Calculated properties

When Cu2PtZn5 (space group I4/mmm) is calculated with DFT-r2SCAN, the energy above hull is 20 meV/atom, the cohesive energy is 2.86 eV/atom, the states at Fermi level is 0.25 per eV per atom, the unenhanced Sommerfeld coefficient is 4.72 mJ/(mol K²), the density is 10.2 g/cm³ and the formation energy with spin-orbit coupling is -0.247 eV/atom.

We ran DFT-r2SCAN on ScVAl (space group Imma) and found that its energy above hull is 20 meV/atom, its cohesive energy is 4.43 eV/atom, its states at Fermi level is 0.76 per eV per atom, its unenhanced Sommerfeld coefficient is 5.37 mJ/(mol K²) and its density is 3.75 g/cm³.

We ran DFT-r2SCAN on CrGeNi14 (space group P4/mmm) and found that its energy above hull is 31 meV/atom, its cohesive energy is 4.56 eV/atom, its states at Fermi level is 1.06 per eV per atom, its unenhanced Sommerfeld coefficient is 39.8 mJ/(mol K²) and its density is 9.08 g/cm³.

When CuHg2F8 (space group C2/m) is calculated with DFT-r2SCAN, the energy above hull is 26 meV/atom, the cohesive energy is 2.56 eV/atom, the states at Fermi level is 0.19 per eV per atom, the unenhanced Sommerfeld coefficient is 4.8 mJ/(mol K²), the density is 7.19 g/cm³ and the formation energy with spin-orbit coupling is -1.478 eV/atom.

When RuSb2O6 (space group P42/mnm) is calculated with DFT-r2SCAN, the energy above hull is 92 meV/atom, the cohesive energy is 4.47 eV/atom, the states at Fermi level is 0.32 per eV per atom, the unenhanced Sommerfeld coefficient is 6.66 mJ/(mol K²), the density is 6.98 g/cm³ and the formation energy with spin-orbit coupling is -1.302 eV/atom.

When Sr2Cu4GaSi3 (space group P-4m2) is calculated with DFT-r2SCAN, the energy above hull is 57 meV/atom, the cohesive energy is 3.93 eV/atom, the states at Fermi level is 0.39 per eV per atom, the unenhanced Sommerfeld coefficient is 9.1 mJ/(mol K²) and the density is 5.53 g/cm³.

We ran DFT-r2SCAN on Au5Si3Y2 (space group Cmc21) and found that its energy above hull is 44 meV/atom, its cohesive energy is 4.51 eV/atom, its states at Fermi level is 0.23 per eV per atom, its unenhanced Sommerfeld coefficient is 5.5 mJ/(mol K²), its density is 11.1 g/cm³ and its formation energy with spin-orbit coupling is -0.599 eV/atom.

When Ta3VMo4 (space group P4/mmm) is calculated with DFT-r2SCAN, the energy above hull is 34 meV/atom, the cohesive energy is 6.54 eV/atom, the states at Fermi level is 0.65 per eV per atom, the unenhanced Sommerfeld coefficient is 12.24 mJ/(mol K²), the density is 12.62 g/cm³ and the formation energy with spin-orbit coupling is -0.167 eV/atom.

We ran DFT-r2SCAN on Ga2PTi6 (space group P-62m) and found that its energy above hull is 0.0 meV/atom, its cohesive energy is 4.85 eV/atom, its states at Fermi level is 0.68 per eV per atom, its unenhanced Sommerfeld coefficient is 14.49 mJ/(mol K²) and its density is 5.32 g/cm³.

We ran DFT-r2SCAN on Cu3MgP2 (space group C2/m) and found that its energy above hull is 77 meV/atom, its cohesive energy is 3.60 eV/atom, its states at Fermi level is 0.20 per eV per atom, its unenhanced Sommerfeld coefficient is 2.82 mJ/(mol K²) and its density is 5.42 g/cm³.

When scandium monoselenide (ScSe) (space group Cmcm) is calculated with r2SCAN+rVV10, the energy above hull is 140 meV/atom, the cohesive energy is 5.18 eV/atom, the states at Fermi level is 0.43 per eV per atom, the unenhanced Sommerfeld coefficient is 2.04 mJ/(mol K²) and the density is 4.59 g/cm³.

When Y2Ga7 (space group P-3m1) is calculated with DFT-r2SCAN, the energy above hull is 32 meV/atom, the cohesive energy is 3.62 eV/atom, the states at Fermi level is 0.29 per eV per atom, the unenhanced Sommerfeld coefficient is 6.12 mJ/(mol K²) and the density is 6.51 g/cm³.

When Ir5La7 (space group C2/m) is calculated with DFT-r2SCAN, the energy above hull is 9 meV/atom, the cohesive energy is 6.01 eV/atom, the states at Fermi level is 0.60 per eV per atom, the unenhanced Sommerfeld coefficient is 16.9 mJ/(mol K²), the density is 9.57 g/cm³ and the formation energy with spin-orbit coupling is -0.701 eV/atom.

When BiPoTl3 (space group P21/m) is calculated with r2SCAN+rVV10, the energy above hull is 27 meV/atom, the cohesive energy is 2.54 eV/atom, the states at Fermi level is 0.08 per eV per atom, the unenhanced Sommerfeld coefficient is 0.90 mJ/(mol K²), the density is 9.93 g/cm³ and the formation energy with spin-orbit coupling is -0.093 eV/atom.

We ran DFT-r2SCAN on CoGa2Hf (space group I4mm) and found that its energy above hull is 0.0 meV/atom, its cohesive energy is 4.67 eV/atom, its states at Fermi level is 0.41 per eV per atom, its unenhanced Sommerfeld coefficient is 3.84 mJ/(mol K²), its density is 10.54 g/cm³ and its formation energy with spin-orbit coupling is -0.479 eV/atom.

When MnPt3Sb8 (space group R-3) is calculated with DFT-r2SCAN, the energy above hull is 31 meV/atom, the cohesive energy is 3.79 eV/atom, the states at Fermi level is 0.17 per eV per atom, the unenhanced Sommerfeld coefficient is 4.8 mJ/(mol K²), the density is 9.62 g/cm³ and the formation energy with spin-orbit coupling is -0.395 eV/atom.

We ran DFT-r2SCAN on AlLa2Sn2 (space group Immm) and found that its energy above hull is 69 meV/atom, its cohesive energy is 4.31 eV/atom, its states at Fermi level is 0.39 per eV per atom, its unenhanced Sommerfeld coefficient is 4.65 mJ/(mol K²), its density is 6.24 g/cm³ and its formation energy with spin-orbit coupling is -0.715 eV/atom.

When Bi4NiPt (space group P21/c) is calculated with r2SCAN+rVV10, the energy above hull is 27 meV/atom, the cohesive energy is 3.65 eV/atom, the states at Fermi level is 0.33 per eV per atom, the unenhanced Sommerfeld coefficient is 4.62 mJ/(mol K²), the density is 12.48 g/cm³ and the formation energy with spin-orbit coupling is -0.056 eV/atom.

We ran DFT-r2SCAN on Ge2TiZr2 (space group P4/mbm) and found that its energy above hull is 30 meV/atom, its cohesive energy is 5.62 eV/atom, its states at Fermi level is 0.32 per eV per atom, its unenhanced Sommerfeld coefficient is 3.75 mJ/(mol K²) and its density is 6.73 g/cm³.

We ran DFT-r2SCAN on PdS12Ti6 (space group C2/m) and found that its energy above hull is 2 meV/atom, its cohesive energy is 5.00 eV/atom, its states at Fermi level is 0.22 per eV per atom, its unenhanced Sommerfeld coefficient is 10.1 mJ/(mol K²) and its density is 3.59 g/cm³.

When Ba3Ge4Pd2 (space group C2/m) is calculated with DFT-r2SCAN, the energy above hull is 40 meV/atom, the cohesive energy is 4.04 eV/atom, the states at Fermi level is 0.41 per eV per atom, the unenhanced Sommerfeld coefficient is 8.64 mJ/(mol K²) and the density is 6.21 g/cm³.

We ran DFT-r2SCAN on CeMnNi4 (space group F-43m) and found that its energy above hull is 6 meV/atom, its cohesive energy is 4.61 eV/atom, its states at Fermi level is 0.45 per eV per atom, its unenhanced Sommerfeld coefficient is 6.36 mJ/(mol K²) and its density is 8.64 g/cm³.

We ran DFT-r2SCAN on Al2Sr2Zn15 (space group R-3m) and found that its energy above hull is 43 meV/atom, its cohesive energy is 1.93 eV/atom, its states at Fermi level is 0.18 per eV per atom, its unenhanced Sommerfeld coefficient is 8.2 mJ/(mol K²) and its density is 6.36 g/cm³.

When Ca3In4Zn2 (space group C2/m) is calculated with DFT-r2SCAN, the energy above hull is 16 meV/atom, the cohesive energy is 2.58 eV/atom, the states at Fermi level is 0.30 per eV per atom, the unenhanced Sommerfeld coefficient is 6.39 mJ/(mol K²) and the density is 5.24 g/cm³.

We ran DFT-r2SCAN on MgZnGa2 (space group P4/mmm) and found that its energy above hull is 81 meV/atom, its cohesive energy is 2.26 eV/atom, its states at Fermi level is 0.31 per eV per atom, its unenhanced Sommerfeld coefficient is 2.88 mJ/(mol K²) and its density is 5.63 g/cm³.

We ran DFT-r2SCAN on NbW3 (space group Fm-3m) and found that its energy above hull is 0.0 meV/atom, its cohesive energy is 7.65 eV/atom, its states at Fermi level is 0.42 per eV per atom, its unenhanced Sommerfeld coefficient is 4.00 mJ/(mol K²), its density is 16.4 g/cm³ and its formation energy with spin-orbit coupling is -0.052 eV/atom.

When B2Pd5 (space group C2/c) is calculated with DFT-r2SCAN, the energy above hull is 8 meV/atom, the cohesive energy is 4.96 eV/atom, the states at Fermi level is 0.31 per eV per atom, the unenhanced Sommerfeld coefficient is 5.18 mJ/(mol K²) and the density is 10.58 g/cm³. In the lab, B2Pd5 (C2/c) shows a density of 10.684 g/cm³ (X-ray).

When Au3Gd3InMg2 (space group Amm2) is calculated with DFT-r2SCAN, the energy above hull is 0.0 meV/atom, the cohesive energy is 3.88 eV/atom, the states at Fermi level is 0.63 per eV per atom, the unenhanced Sommerfeld coefficient is 13.32 mJ/(mol K²), the density is 9.79 g/cm³ and the formation energy with spin-orbit coupling is -0.782 eV/atom.

When B2NiV (space group Pnma) is calculated with DFT-r2SCAN, the energy above hull is 83 meV/atom, the cohesive energy is 5.98 eV/atom, the states at Fermi level is 0.38 per eV per atom, the unenhanced Sommerfeld coefficient is 3.56 mJ/(mol K²) and the density is 6.37 g/cm³.

We ran DFT-r2SCAN on η-MgZn2 (space group P63/mmc) and found that its energy above hull is 0.0 meV/atom, its cohesive energy is 1.72 eV/atom, its states at Fermi level is 0.21 per eV per atom, its unenhanced Sommerfeld coefficient is 1.53 mJ/(mol K²) and its density is 5.36 g/cm³. As measured, MgZn2 (η', distorted Ni2In (B8_2) type, P21/m) has a density of 4.34 g/cm³ (density from lattice constants, precipitate in Al-Zn-Mg alloy, electron diffraction).

We ran DFT-r2SCAN on Zr6RhGa2 (space group P-62m) and found that its energy above hull is 12 meV/atom, its cohesive energy is 5.57 eV/atom, its states at Fermi level is 1.12 per eV per atom, its unenhanced Sommerfeld coefficient is 23.76 mJ/(mol K²) and its density is 7.16 g/cm³.

We ran DFT-r2SCAN on Cu4Ge2Zr3 (space group P-62m) and found that its energy above hull is 0.0 meV/atom, its cohesive energy is 5.02 eV/atom, its states at Fermi level is 0.36 per eV per atom, its unenhanced Sommerfeld coefficient is 7.65 mJ/(mol K²) and its density is 7.85 g/cm³.